First-principles data

crystal & symmetry & functional & result \\
\hline
cubic fluorite SnO$_{2}$ & - & GGA-PBE & cell volume 136.5 Å³; number of formula units Z 4; volume per atom 11.37 Å³ \\
Co$_{2}$Mn$_{3}$O$_{8}$ & R3m & r²SCAN & cell volume (hexagonal axes) 395.9 Å³; number of atoms in the cell 39 \\
AgNiF3 & Cmcm & r2SCAN+U & cell volume (20 atoms) 241.4 Å³ \\
cubic CsPbCl$_{3}$ & Pm-3m & GGA-PBEsol & cell volume (5 atoms) 176.0 Å³ \\